Within r2SCAN+rVV10, melt-quenched amorphous As–Sb–Te–Se (10 at.% As, 20 at.% Sb, 17 at.% Te and 53 at.% Se) (remark: a learned potential made the glass; its conductivities tend to be high) is found to have a Cahill-Pohl minimum thermal conductivity at 300 K of 0.26 W/(m K), a Cahill-Pohl minimum thermal conductivity at high temperature of 0.26 W/(m K), a longitudinal speed of sound of 2.25 km/s and a transverse speed of sound of 1.18 km/s.
Within r2SCAN+rVV10, amorphous Zr50Ti42La8 oxide (remark: a learned potential made the glass) is found to have a Cahill-Pohl minimum thermal conductivity at 300 K of 1.1 W/(m K), a Cahill-Pohl minimum thermal conductivity at high temperature of 1.3 W/(m K), a longitudinal speed of sound of 5.98 km/s and a transverse speed of sound of 3.08 km/s.
Within r2SCAN+rVV10, melt-quenched amorphous Ge–Si–Se (36 at.% Ge, 14 at.% Si and 50 at.% Se) (remark: a learned potential made the glass; its conductivities tend to be high) is found to have a Cahill-Pohl minimum thermal conductivity at 300 K of 0.37 W/(m K), a Cahill-Pohl minimum thermal conductivity at high temperature of 0.38 W/(m K), a longitudinal speed of sound of 2.87 km/s and a transverse speed of sound of 1.61 km/s.
melt-quenched amorphous Si-Ca-O-N (cation ratio Si:Ca = 85:15, N/(N+O) = 0.52) was studied in r2SCAN+rVV10 (remark: a learned potential made the glass), where its Cahill-Pohl minimum thermal conductivity at 300 K equals 1.4 W/(m K), its Cahill-Pohl minimum thermal conductivity at high temperature equals 1.8 W/(m K), its longitudinal speed of sound equals 8.09 km/s and its transverse speed of sound equals 4.62 km/s.
Within r2SCAN+rVV10, melt-quenched amorphous Ge–Si–Te–Se (42 at.% Ge, 14 at.% Si, 27 at.% Te and 17 at.% Se) (remark: a learned potential made the glass; its conductivities tend to be high) is found to have a Cahill-Pohl minimum thermal conductivity at 300 K of 0.37 W/(m K), a Cahill-Pohl minimum thermal conductivity at high temperature of 0.37 W/(m K), a longitudinal speed of sound of 2.97 km/s and a transverse speed of sound of 1.68 km/s.
Within r2SCAN+rVV10, amorphous Hf56Nb44 oxide (remark: a learned potential made the glass) is found to have a Cahill-Pohl minimum thermal conductivity at 300 K of 0.84 W/(m K), a Cahill-Pohl minimum thermal conductivity at high temperature of 0.92 W/(m K), a longitudinal speed of sound of 4.59 km/s and a transverse speed of sound of 2.37 km/s.